Computed values

We ran r2SCAN+rVV10 on K3BN2 (I4/mmm, #139) and found that its magnetic moment is 0.00 μB per formula unit.
When LiEuAs (P-6m2, #187) is calculated with r2SCAN+rVV10, the magnetic moment is 7.00 μB per formula unit.
When CrWF6 (Fm-3m, #225) is calculated with r2SCAN+U, the magnetic moment is 0.00 μB per formula unit.
When LiMn2P2 (P-4m2, #115) is calculated with DFT (r2SCAN), the magnetic moment is 0.00 μB per formula unit.
When Pt3Co3Al2 (Pmmm, #47) is calculated with DFT-PBEsol (remark: another spin order may be lower), the magnetic moment is 4.65 μB per formula unit.
When copper aluminum telluride (I-42d, #122) is calculated with r2SCAN+D4, the magnetic moment is 0.00 μB per formula unit.
When ZnCo2F6 (P42/mnm, #136) is calculated with hybrid DFT (HSE06), the magnetic moment is 0.00 μB per formula unit.
We ran r2SCAN+rVV10 on tantalum tetraiodide (Cmc21, #36) and found that its magnetic moment is 0.00 μB per formula unit.